First-principles data

When orthorhombic BiFe2O8Os (Cmmm) is calculated with r2SCAN+U, the calculated band gap is 0.00 eV.

When tetragonal As3Ho2O12Tl (I41/a) is calculated with r2SCAN+rVV10, the electron density-of-states effective mass is 0.43 m0, the valence-band DOS effective mass is 7.86 m0, the smallest vertical gap to the next band up among states near the conduction band edge is 0.29 eV, the lightest principal electron mass is 0.43 m0, the maximum directional electron effective mass is 0.48 m0 and the energy of the lowest opposite-spin conduction state above the conduction band minimum is 0.00 eV.

We ran r2SCAN with spin–orbit coupling on electrons in the conduction band of rhombohedral Ag3S8Sc3Zr (R-3m) (remark: The undoped crystal's own electrons and holes change the coefficient by 10 μV/K or more up to 10¹⁸ per cm³ at 900 K, and the second set's often at heavier doping and lower temperature too. Those values hang on the gap, and on giving electrons and holes the same relaxation time. r2SCAN usually makes a gap too narrow. HSE06 gives these bands a gap of 2.13 eV) and found that its peak τ-scaled power factor σS²/τ at 300 K is 22 ×10¹⁰ W/(m K² s), its peak τ-scaled power factor σS²/τ at 600 K is 53 ×10¹⁰ W/(m K² s) and its peak τ-scaled power factor σS²/τ at 900 K is 72 ×10¹⁰ W/(m K² s).

When tetragonal AlHfLaPt2 (I-4m2) is calculated with r²SCAN, the second-order elastic constant C11 is 150 GPa, the second-order elastic constant C12 is 117 GPa, the second-order elastic constant C13 is 105 GPa, the second-order elastic constant C33 is 178 GPa, the second-order elastic constant C44 is 25.6 GPa and the second-order elastic constant C66 is 41.1 GPa.

We ran r²SCAN on hexagonal Cs3F9Ga2 (P63/mmc) and found that its Froehlich coupling parameter of the electron polaron is 5.04, its conduction-band polaron binding energy is 155 meV, its polaronic electron mass is 2.1 m0 and its ⟨ħω_LO⟩ is 29 meV.

When electrons in the conduction band of tetragonal GeO8Zr3 (I-42m) is calculated with r2SCAN with spin–orbit coupling, the thermopower S with 1e+18 carriers/cm³ at 600 K is -768 μV/K, the thermopower S with 1e+19 carriers/cm³ at 600 K is -569 μV/K, the thermopower S with 1e+20 carriers/cm³ at 600 K is -373 μV/K and the thermopower S with 1e+21 carriers/cm³ at 600 K is -189 μV/K.

When PbWO4(101) with a Cr(110) overlayer is calculated with r2SCAN+rVV10 with HSE06 band edges, the n-type SBH is 1.28 eV.

We ran r2SCAN+rVV10 on monoclinic MgSe4Sn2Sr (P2/m) (remark: has imaginary modes; without LO-TO splitting) and found that its highest optical phonon frequency at Γ is 191 1/cm.

We ran r²SCAN on tetragonal IrMg8 (I4/mmm) and found that its ΔHf is -0.09 eV per atom.

We ran rMS-RPBEl on trigonal CCrV (P3m1) and found that its ΔHf is -0.23 eV per atom.

We ran r²SCAN on orthorhombic CoMgSn (Pnma) and found that its abs(CQ) for Co is 23.5 MHz, its highest zero-field quadrupole resonance frequency of the Co nuclei is 4.98 MHz, its main component Vzz of the EFG tensor at Sn is 20.1 ×10²¹ V/m² and its EFG asymmetry parameter η at the Sn site is 0.59.

We ran r²SCAN on Sc2ZrGa6 (P6/mmm) and found that its unscreened plasma energy of the conduction electrons is 4.53 eV, its smallest principal value of unscreened ħω_p is 3.61 eV, its energy of the lowest plasmon mode is 15.41 eV, its opaque-surface solar absorptance α_sol is 44 %, its visible light transmission (VLT) through a 10 nm film is 21 % and its width of the energy range where the principal components of Re ε differ in sign is 0.00 eV.